Calculated properties

We ran r2SCAN on H-type La2Si2O7 and found that its elastic modulus c45 is 0.0 GPa, its elastic modulus c46 is 6.1 GPa and its elastic modulus c56 is 4.4 GPa.
When Pd3Ni3V2 in #47 (periodic 1/1 multilayer) is calculated with r2SCAN, the atomic volume is 13 Å³/atom.
When V3C2 in Immm is calculated with r2SCAN, the maximum local magnetic moment is 0.43 μ_B, the μ_0M_s is 0.00 T, the magnitude of the spin polarization at the Fermi level is 0.00 % and the magnetic energy difference ΔE = E_other − EFM (lowest-energy other order) is -23 meV per magnetic atom.
When N replacing Se in CdYCsSe3 in #63 (4c position, (x, y, z) = (0, 0.94, 0.25)) is calculated with HSE06, the (3+/2+) level relative to the valence band maximum is 0.01 eV, the (3+/2+) level's depth below the conduction band minimum is 3.13 eV, the (0/1-) level relative to the valence band maximum is 0.50 eV and the (0/1-) level's depth below the conduction band minimum is 2.64 eV.
When Y2CaO4 in #227 is calculated with HSE06, the computed band gap Eg is 5.8 eV.
We ran r2SCAN with HSE06 band edges on HfMo/amorphous ZrO2 (remark: a learned potential made the glass; doubtful) and found that its hole injection barrier is 4.17 eV.
When GaAg2Au2 in #15 is calculated with HSE06, the formation enthalpy is -0.1 eV/atom.
We ran r2SCAN with HSE06 band edges on Ag replacing Ti in rutile (TiO2) and found that its emission FWHM at 300 K for hole capture in charge state -3 is 0.54 eV.
When RhNdGe in #62 is calculated with r2SCAN, the EFG Vzz (Rh) is 4.18 ×10²¹ V/m², the rhodium electric field gradient (EFG) asymmetry parameter is 0.62, the EFG Vzz (Ge) is 4.24 ×10²¹ V/m², the germanium electric field gradient (EFG) asymmetry parameter is 0.61, the Ge quadrupolar coupling magnitude is 20.1 MHz and the highest nuclear quadrupole resonance frequency of germanium is 3.24 MHz.
When Ge replacing Al in Al2MgO4 spinel (1-in-16 replacement) is calculated with r2SCAN, the net spin magnetisation per cell is 1 μ_B and the largest atomic spin magnetic moment is 0.292 μ_B.
We ran r2SCAN+U+rVV10 on AuCu2F8 in #2 and found that its formation enthalpy is -1.5 eV/atom.
When C9H10CoO9 in #2 is calculated with HSE06, the largest sphere-integrated Co moment magnitude is 2.64 μ_B.
We ran HSE06 on ZnBe2S3 in Fdd2 and found that its computed Eg (direct) is 4.08 eV.
When GaNiEr in #62 is calculated with r2SCAN, the erbium 5d occupation number per atom is 2.2, the Er 5d-band center vs. EF (occupied states) is -2.52 eV, the nickel 3d occupation number per atom is 8.8, the Ni 3d-band center vs. EF (occupied states) is -1.90 eV, the gallium 4s occupation number per atom is 1.2 and the Ga 4s-band center vs. EF (occupied states) is -6.76 eV.
We ran r2SCAN+rVV10 on the NbSi(010) surface in #63 and found that its WF is 4.6 eV.
When a neutral P-on-Sb antisite in In3PSb2 in #164 (supercell size: 24 atoms, reference: pure elements) is calculated with PBEsol, the formation energy is 0.1 eV.
When HgMn3Te4 in #1 (uniaxial strain ε = -1.5% along [010]) is calculated with PBEsol, the net magnetization is 0.0 μ_B/atom.
When MnYBa2Te5 in #36 is calculated with r2SCAN+rVV10, the computed band gap Eg is 0.0 eV.
We ran r2SCAN+rVV10 on BaSnS3 in Pnma and found that its EFG Vzz (Ba) is -7.90 ×10²¹ V/m², its barium electric field gradient (EFG) asymmetry parameter is 0.15, its Ba quadrupolar coupling magnitude is 45.1 MHz, its highest nuclear quadrupole resonance frequency of barium is 22.6 MHz, its EFG Vzz (Sn) is -8.34 ×10²¹ V/m² and its tin electric field gradient (EFG) asymmetry parameter is 0.51.
We ran r2SCAN+rVV10 on C20H13IO2S in #2 and found that its average net Bader charge per C atom is 0.00 e, its average net Bader charge per H atom is 0.07 e, its average net Bader charge per O atom is -1.24 e, its average net Bader charge per S atom is 1.39 e and its average net Bader charge per I atom is 0.15 e.
We ran PET-OMat-S (machine-learned potential) on Ca4BiTe2Br in I4/mmm and found that its ω_max(Γ) of the simulation cell is 172.3 cm⁻¹.
When the interface of Si with Ge0.9375Sn0.0625, coherently strained to (110)-oriented Si0.8375Ge0.1625 is calculated with HSE06+SOC (remark: a layer has next to no gap), the CBO (Ge0.9375Sn0.0625 − Si) is 0.0703 eV, the VBO (Si − Ge0.9375Sn0.0625) is -1.13 eV, the computed band gap of Si is 1.08 eV and the computed band gap of Ge0.9375Sn0.0625 is 0.0207 eV.
We ran r2SCAN+SOC on V substituting for Ti (11-fold site) in Ti2Si3 in Fmmm (1 in 12) and found that its substitution energy E_sub is 1.2 eV.
When Ir2NiCa2 in #71 is calculated with r2SCAN, the density of states at the Fermi energy including spin-orbit interaction is 0.48 per eV per atom and the SOC-corrected cohesive energy is 4.70 eV/atom.
When Yb2Te5O13 in #2 is calculated with r2SCAN+rVV10, the cohesive energy per atom is 4.50 eV/atom, the density is 6.71 g cm⁻³ and the heat of formation with spin-orbit effects included is -1.796 eV/atom.
When PbSeS in #10 (periodic 1/1 multilayer) is calculated with LDA, the strong-absorption onset (α = 10 μm⁻¹) is 0.881 eV, the reflectivity at 589 nm is 37.12 %, the refractive index n (λ = 589 nm) is 3.560, the 589 nm extinction coefficient is 1.361, the refractive index n (λ = 193 nm) is 1.370 and the 193 nm extinction coefficient is 1.784.
We ran r2SCAN on HfOSe in #198 (remark: signs depend on the cell's orientation) and found that its d14 (SHG) is 26.3 pm/V.
We ran r2SCAN on VK3O4 in #121 and found that its mean Bader atomic volume of potassium is 22.2 Å^3, its mean Bader atomic volume of vanadium is 7.9 Å^3 and its mean Bader atomic volume of oxygen is 20.8 Å^3.
We ran r2SCAN with HSE06 band edges on C on O's site in La2O2(O2) in C2/m (site 4i at 0.43 0 0.57, in equilibrium with the phases into which the crystal would decompose) and found that its defect formation energy at the valence band maximum (q = +2) is 4.53 eV, its defect formation energy at the valence band maximum (q = +1) is 6.16 eV, its defect formation energy at the valence band maximum (q = 0) is 8.63 eV, its defect formation energy at the valence band maximum (q = -1) is 12.20 eV and its defect formation energy at the valence band maximum (q = -2) is 16.40 eV.
We ran r2SCAN with HSE06 band edges on F replacing O in WAlO4 in #12 (crystallographic position 8j, x/a = 0.15, y/b = 0.25, z/c = 0.3) (remark: further charges may be stable) and found that its E_ZPL (hole capture, initial charge 0) is 1.59 eV, its Franck-Condon shift dFC for capture of a hole by a center of charge 0 is 0.65 eV, its mean phonon energy Eph for capture of a hole by the 0 charge state is 84 meV, its Huang–Rhys factor (lower bound) for hole capture in the 0 charge state is 7.8, its classical hole capture barrier (q = 0) is 0.34 eV and its luminescence peak if a centre of charge 0 captures a hole radiatively is 0.94 eV.
We ran r2SCAN+rVV10 on Rh(001) in contact with WO3(010) (monoclinic tungsten trioxide type) (remark: this method failed a lab check: a work of adhesion's change between two substrates) and found that its work of separation (WoS) is 0.970 J/m², its work of adhesion (lesser of the work of separation and twice the metal surface energy) is 0.967 J/m² and its Young contact angle θY is 133 deg.
We ran r2SCAN+DMFT at 600 K with a fixed double counting, paramagnetic on IrFe3Ti2Si2 in #224 (double counting: fixed, bands: r2scan, kelvin: 600) and found that its energy gap from paramagnetic DMFT is 0.0 eV, its max. long-lived local moment mz (DMFT, PM phase) is 0.48 μ_B and its maximum instantaneous local moment along a single axis (DMFT) is 1.64 μ_B.